Cs2NaAl3F12 (R-3m) by r2SCAN meta-GGA -> Al–F nearest-neighbor distance 1.76 Å, Na–F nearest-neighbor distance 2.28 Å, Cs–F nearest-neighbor distance 3.03 Å
FrBe2BO3F2 (R32) by r2SCAN meta-GGA -> theoretical largest spacing between adjacent energy levels near the Fermi level 6.178 eV, theoretical occupied-unoccupied gap 6.178 eV